First-principles data

Within r2SCAN+rVV10, In1 S5 Sb1 Sr2 (space group Cmc2$_1$) is found to have a cell volume V of 883.8 Å³ and a number of formula units Z of 4.
Bi4 Ga4 In6 O21 Sc2 (space group Cm) was studied in r2SCAN meta-GGA, where its cell volume V equals 1037 Å³, its number of formula units Z equals 2 and its volume per atom equals 14.02 Å³.
AgZnGaSe3 (space group Cc) was studied in r2SCAN meta-GGA, where its cell volume V (Z = 4) equals 579.8 Å³ and its volume per atom equals 24.16 Å³.
Within MACE-MPA-0 (machine-learned potential), Al2 Hf1 O6 Pb1 (space group Imm2) is found to have a cell volume V of 219.2 Å³ and a number of formula units Z of 2.